According to HSEsol, ZnBa₂O₂Te (#123) has a net magnetic moment μ of 0.0 μB per atom.
At the r²SCAN+D3 level, ZnMn₂As₂ (#164) (remark: D3 may have made this false; in its own antiferromagnetic order) shows a net magnetic moment μ of 0.0 μB per atom.
At the r²SCAN level, MnCo3Ge2 (P-3m1) shows a net magnetic moment μ of 1.0 μB per atom.
According to r²SCAN, murchisite (Cr5S6) (P-31c) has a net magnetic moment μ of 0.3 μB per atom. Experimentally, Cr5S6 (P-31c) has a saturation moment per atom of 0.05 μB (ordered NiAs type, maximum value, in ferrimagnetic state above 158 K).
According to r²SCAN, GaBeNi₂ (#123) has a net magnetic moment μ of 0.0 μB per atom.
According to r²SCAN, VCr2Pd8 (C2/m) has a net magnetic moment μ of 0.0 μB per atom.
According to r²SCAN+SOC, D03 GaFe₃ (#225) has a net magnetic moment μ of 1.9 μB per atom.
According to HSE, barium metagermanate (#19) has a net magnetic moment μ of 0.0 μB per atom.
At the r²SCAN+rVV10 level, Bi₇Li₆Te₁₄ (#148) shows a net magnetic moment μ of 0.0 μB per atom.
At the r²SCAN level, Zn₄Si (#164) shows a net magnetic moment μ of 0.0 μB per atom.
According to r²SCAN, Hg3Sc7N6 (P-3m1) has a net magnetic moment μ of 0.0 μB per atom.
At the r²SCAN+rVV10 level, NaTl3Cl4 (R3m) shows a net magnetic moment μ of 0.0 μB per atom.
According to r²SCAN, MgVRhIr (F-43m) has a net magnetic moment μ of 0.2 μB per atom.
According to HSE, SnIn₂ZnO₆ (#146) has a net magnetic moment μ of 0.0 μB per atom.
According to r²SCAN, Hf₄La₃N₄ (#164) (remark: the magnetic order is undecided) has a net magnetic moment μ of 0.0 μB per atom.
At the r²SCAN+rVV10 level, PaSc₂Rb₂S₆ (#12) shows a net magnetic moment μ of 0.1 μB per atom.
At the r²SCAN+rVV10 level, Mn₂NiTe₃ (#11) shows a net magnetic moment μ of 0.0 μB per atom.
According to r²SCAN+rVV10, Bi₄Ba₆O (#128) has a net magnetic moment μ of 0.0 μB per atom.
According to r²SCAN, Pt₆Ni₅ (#1) has a net magnetic moment μ of 0.6 μB per atom.
At the r²SCAN level, OsZrK₂O₆ (#225) shows a net magnetic moment μ of 0.0 μB per atom.
According to r²SCAN, Ga₂AgRh₄Mn (#123) has a net magnetic moment μ of 0.0 μB per atom.
According to r²SCAN+U, Mn₃O₅B (#55) has a net magnetic moment μ of 0.0 μB per atom.
At the HSE level, Sn₂Mn₂InLi (#74) shows a net magnetic moment μ of 1.4 μB per atom.
According to GGA-PBEsol, AgCo (#166) (-0.8% (0001) biaxial strain) has a net magnetic moment μ of 0.8 μB per atom.